r2SCAN with HSE06 band edges run on SrGaO(BO3) in Pbam, missing O atom, site 8i at 0.01 0.23 0.3 (remark: further charges may be stable; By its imaginary polar vibration the perfect crystal would distort at 0 K, and these numbers are for the undistorted form) finished: (+2/0) charge transition level above the VBM = 3.30 eV, (+2/0) charge transition level below the CBM = 2.30 eV
r²SCAN run on Pt4B in P4/nmm finished: D(E_F) = 0.54 per eV per atom
r²SCAN run on LaTcSiN in P4/nmm finished: average La Bader charge = 1.79 e, average Tc Bader charge = -0.31 e, average Si Bader charge = 0.58 e, average N Bader charge = -2.06 e
r2SCAN+rVV10 run on Rb3Y2ScTe6 in C2/m finished: atomic volume = 35.8 A^3/atom
HSE run on CdGaON in Pca2_1, C dopant on an O site finished: (+4/+2) charge transition level above the VBM = 0.45 eV, (+4/+2) charge transition level below the CBM = 1.21 eV
HSE06+SOC run on magnesium tantalate (MgTa2O6) in P321, hole carriers finished: thermopower at room temperature for a doping level of 1e+18 cm⁻³ = 770 μV K⁻¹, thermopower at room temperature for a doping level of 1e+19 cm⁻³ = 572 μV K⁻¹, thermopower at room temperature for a doping level of 1e+20 cm⁻³ = 377 μV K⁻¹, thermopower at room temperature for a doping level of 1e+21 cm⁻³ = 192 μV K⁻¹
r²SCAN run on CuCdAlS3 in Cm finished: atomic volume = 20.5 A^3/atom
r²SCAN run on BaSc2Pt9 in R-3m finished: Ba 5d partial density of states at the Fermi level per eV per Ba atom = 0.47, Sc 3d partial density of states at the Fermi level per eV per Sc atom = 0.74, Pt 5d partial density of states at the Fermi level per eV per Pt atom = 0.58
SevenNet-l3i5 (machine-learned potential) run on Mn3Ge in Pm-3m finished: atomic volume = 12.2 A^3/atom
r2SCAN+SOC run on calcium aluminum pentahydride (CaAlH5) in P2_1/c, hole carriers finished: thermopower at 600 K for a doping level of 1e+18 cm⁻³ = 583 μV K⁻¹, thermopower at 600 K for a doping level of 1e+19 cm⁻³ = 386 μV K⁻¹, thermopower at 600 K for a doping level of 1e+20 cm⁻³ = 203 μV K⁻¹, thermopower at 600 K for a doping level of 1e+21 cm⁻³ = 88 μV K⁻¹
r²SCAN run on HoCuPb in P6_3/mmc finished: EFG tensor eigenvalue V_zz for Cu = 2.85 ×10²¹ V/m², EFG asymmetry (Cu) = 0.00, magnitude of the Cu quadrupole coupling constant = 15.1 MHz, position of the highest-frequency peak in the copper NQR spectrum = 7.57 MHz, EFG tensor eigenvalue V_zz for Pb = 7.33 ×10²¹ V/m², EFG asymmetry (Pb) = 0.00
r2SCAN with HSE06 band edges run on 2H delafossite YCuO2, Zr dopant on an Y site, in the growth that favours it most finished: formation energy ΔE_f with the Fermi level at the center of the bandgap = 1.68 eV
r²SCAN run on Ru2AlP in Cmcm finished: EFG tensor eigenvalue V_zz for Ru = -0.34 ×10²¹ V/m², EFG asymmetry (Ru) = 0.56, magnitude of the Ru quadrupole coupling constant = 3.73 MHz, position of the highest-frequency peak in the ruthenium NQR spectrum = 1.06 MHz, EFG tensor eigenvalue V_zz for Al = -0.42 ×10²¹ V/m², EFG asymmetry (Al) = 0.04
r2SCAN+rVV10 shifted to the HSE06 gap run on Cs2SiCl6 in Fm-3m finished: n_∞ = 1.72, ion-clamped dielectric constant = 2.97, RI at 589 nm = 1.74, Abbe coefficient = 50, photon energy at which the direct absorption coefficient reaches 1 μm⁻¹ = 5.13 eV, theoretical E_onset − E_g = 0.51 eV
r²SCAN run on VTlH in Pmmn finished: max. atomic moment = 1.52 Bohr magnetons, magnetization = 0.00 T, abs((N_↑ − N_↓)/(N_↑ + N_↓)) at E_F = 0.00 %
r2SCAN+rVV10 run on Cs2SnS3 in C2/m finished: rigidity modulus = 6 GPa, Young's modulus = 15 GPa
r2SCAN shifted to the HSE06 gap run on BaPb2F6 in C2/m finished: refractive index at 8° from [001] at a wavelength of 589 nm = 1.62, refractive index along the b axis at 589 nm = 1.63, 589 nm index of refraction with vibration direction approximately normal to (100) = 1.64
r²SCAN run on Cu2CdSiS2Te2 in Fmm2 finished: theoretical largest eigenvalue gap in the neighborhood of the Fermi level = 0.652 eV, theoretical gap between the highest occupied and lowest unoccupied levels = 0.652 eV
LDA run on CaSnI4 in C2/m finished: lowest optical-branch frequency at the BZ center (negative for an imaginary mode) = 33.89 cm^-1
LDA run on MgIn2 in I4/mmm, +1.5% uniaxial strain along [110] finished: D(E) averaged from about 0.2 eV below to about 0.2 eV above E_F = 0.426 states/eV per atom, ⟨v_F⟩ = 11.24 10⁵ m/s, E(ε) − E(0) = -0.315 meV per atom, σ (uniaxial, tension positive) = 0.125 GPa
vdW-DF run on Ni3MoAl2B4 in Cm finished: D(E) averaged from about 0.4 eV below to about 0.4 eV above E_F = 0.326 states/eV per atom
r2SCAN+rVV10 run on KLiB2Br8 in R-3 finished: magnitude of the Li quadrupole coupling constant = 0.0095 MHz, position of the highest-frequency peak in the lithium NQR spectrum = 0.0047 MHz, EFG tensor eigenvalue V_zz for B = -0.159 ×10²¹ V/m², EFG asymmetry (B) = 0.00, magnitude of the B quadrupole coupling constant = 0.156 MHz, position of the highest-frequency peak in the boron NQR spectrum = 0.078 MHz
r²SCAN run on MnCu4Al in Cmmm finished: EFG tensor eigenvalue V_zz for Mn = -0.84 ×10²¹ V/m², EFG asymmetry (Mn) = 0.65, magnitude of the Mn quadrupole coupling constant = 6.69 MHz, position of the highest-frequency peak in the manganese NQR spectrum = 1.87 MHz, EFG tensor eigenvalue V_zz for Al = -0.23 ×10²¹ V/m², EFG asymmetry (Al) = 0.89
GGA-PBEsol run on D019 Fe3Ga, -1.5% biaxial strain in the (0001) plane finished: D(E) averaged from about 0.2 eV below to about 0.2 eV above E_F = 0.813 states/eV per atom, degree of spin polarisation around E_F = 16.10 %, largest atomic spin magnetic moment = 2.098 Bohr magnetons, MAE (positive for easy axis) = -0.132 meV per atom, MAE per unit volume (positive for easy-axis anisotropy) = -1.866 MJ/m³, atomic orbital magnetic moment (most magnetic element) = 0.050 Bohr magnetons; vs experiment: unstrained Fe3Ga (Fm-3m): ordered moment = 1.5 μB (for Fe, 298 K, site A)
HSE run on LiCdF3 in P6_322 finished: theoretical smallest direct band-gap energy E_g,dir = 6.27 eV, theoretical energy gap including spin-orbit interaction = 5.97 eV
r²SCAN run on In4GeS4 in Pa-3 finished: E(VB) − E(VB−1) = 0.00 eV
r²SCAN run on Y3Ga4Al7 in C2/m finished: bulk modulus K = 83 GPa
r²SCAN run on AcPtH2 in R-3m finished: real relative permittivity (n² − k²) at 633 nm = -3.2, imaginary part of the dielectric function at 633 nm = 4.4
r²SCAN run on Ba2LaNpO6 in P2_1/c finished: Np–O nearest-neighbor distance = 2.14 Å, La–O nearest-neighbor distance = 2.40 Å, Ba–O nearest-neighbor distance = 2.67 Å
r2SCAN+rVV10 run on ErSb (100)/Mg2SiO4 (100) interface finished: shortest distance across the interface = 2.28 Å, interface dipole = 1.75 eV
r²SCAN run on Mg2ScN in R-3m, on the lattice of Mg2InN finished: elastic constant C44 = 20.51 GPa, Poisson's ratio (Voigt–Reuss–Hill average) = 0.326, longitudinal wave velocity of the polycrystalline aggregate = 6.525 km s⁻¹, isotropic aggregate V_S = 3.313 km s⁻¹, Debye temperature derived from elastic moduli = 430.4 K
r2SCAN+SOC run on CdGa4P4S in R3m finished: intrinsic Seebeck coefficient along the a axis at 900 K = -447 μV K⁻¹, c-axis Seebeck coefficient α_c (undoped, T = 900 K) = -666 μV K⁻¹